{"formula": "ZnCN₂", "sg": "I-42d, No. 122", "case": "temperature: 600, bands: hse06, doping: 19", "xc": "Boltzmann transport at a constant relaxation time (r2SCAN's bands fitted to HSE06's, with spin-orbit coupling)", "Seebeck coefficient with 10¹⁹ holes per cm³ at 600 K from the bands alone [μV/K]": 579, "conductivity mass with 10¹⁹ holes per cm³ at 600 K [mₑ]": 2.25, "complexity factor with 10¹⁹ holes per cm³ at 600 K": 2.8, "peak power factor with holes at 600 K for 10 fs [μW/(cm K²)]": 41.9, "peak power factor with holes at 600 K for 10 fs along the best axis [μW/(cm K²)]": 85.5, "ratio of the best axis's peak power factor with holes at 600 K to the worst axis's at that doping": 4.2}
{"formula": "ScCuOSe(101) surface", "sg": "P4/nmm, No. 129", "case": "outermost layer Se, subsurface CuO, from the bulk band edges", "xc": "HSE06", "surface electron affinity [eV]": 3.73}
{"formula": "BeCdS₂", "sg": "Pna2₁, No. 33", "case": "vacant S site, site at 0.11 0.15 0.59, multiplicity 4, Wyckoff letter a", "xc": "DD-RSH-CAM", "transition level above valence band (+2/0) [eV]": 2.02, "transition level below conduction band (+2/0) [eV]": 2.13, "transition level above valence band (0/-2) [eV]": 4.02, "transition level below conduction band (0/-2) [eV]": 0.13}
{"formula": "HfO2", "sg": "Pbca", "xc": "r2SCAN", "vibrational free energy (50 K) [meV/atom]": 68, "vibrational free energy (100 K) [meV/atom]": 67, "vibrational free energy (200 K) [meV/atom]": 58, "vibrational free energy (298 K) [meV/atom]": 43, "vibrational free energy (600 K) [meV/atom]": -41, "vibrational free energy (1000 K) [meV/atom]": -208}
{"formula": "SrPtBr4", "sg": "I-4m2", "xc": "r2SCAN+rVV10", "energy above hull [meV/atom]": 88, "cohesive energy [eV/atom]": 3.61, "density [g/cm³]": 5.16, "formation energy with spin-orbit coupling [eV/atom]": -1.258}
{"formula": "CrAuSe₂", "sg": "R-3m, No. 166", "xc": "HSE06", "calculated band gap [eV]": 1.20}
{"formula": "chalcopyrite ZnSiAs₂", "sg": "I-42d, No. 122", "case": "Si interstitial", "xc": "r2SCAN with HSE06 band edges", "unpaired electrons (charge +2)": 0.00, "unpaired electrons (charge 0)": 0.00, "unpaired electrons (charge -1)": 1, "unpaired electrons (charge -2)": 0.00}
{"formula": "SnBaSb₂", "sg": "I4/mcm, No. 140", "xc": "HSE06", "calculated band gap [eV]": 0.00}
{"formula": "Ba2FeTaO6", "sg": "Fm-3m", "xc": "r2SCAN+U", "volume [Å³ per atom]": 13.4}
{"formula": "HfZn4", "sg": "Imma", "xc": "r2SCAN", "elastic constant (C11) [GPa]": 171, "elastic constant (C12) [GPa]": 65.8, "elastic constant (C13) [GPa]": 88.1, "elastic constant (C22) [GPa]": 188, "elastic constant (C23) [GPa]": 61.4, "elastic constant (C33) [GPa]": 175}
{"formula": "SnAl₂S₄", "sg": "Cccm, No. 66", "case": "conduction electrons", "xc": "r2SCAN + SOC", "highest power factor over relaxation time (with a coefficient of at least 100 microvolt per K, 300 K) [×10¹⁰ W/(m K² s)]": 5.3}
{"formula": "InSeS", "sg": "P2₁/c, No. 14", "xc": "r2SCAN+rVV10", "energy above hull [meV/atom]": 94, "cohesive energy [eV/atom]": 3.33, "density [g/cm³]": 4.84}
{"formula": "TaNdSr₂O₆", "sg": "P2₁/c, No. 14", "case": "vacant Nd site, defect formation energy minimized over growth conditions", "xc": "r2SCAN with HSE06 band edges", "formation energy with Fermi level at valence band top (charge 0) [eV]": 4.52, "formation energy with Fermi level at valence band top (charge -2) [eV]": 7.13, "formation energy with Fermi level at valence band top (charge -3) [eV]": 8.53}
{"formula": "ZnTe", "sg": "P63mc", "case": "Ho on Zn's site, site 2b at 1/3 2/3 0.38", "xc": "r2SCAN+rVV10 with HSE06 band edges", "remark": "4f levels left out", "transition level above valence band (+1/-1) [eV]": 1.94, "transition level below conduction band (+1/-1) [eV]": 0.38}
{"formula": "ZnSr₂O₃", "sg": "Cmc2₁, No. 36", "xc": "HSE06", "formation energy [eV per atom]": -2.28}
{"formula": "Au₂Sc₆ON", "sg": "Fm-3m, No. 225", "xc": "r2SCAN", "shear modulus [GPa]": 75.4, "Young's modulus [GPa]": 189, "Poisson ratio": 0.26, "density [g/cm³]": 6.91, "hydrostatic bulk modulus [GPa]": 129, "universal anisotropy index": 0.01}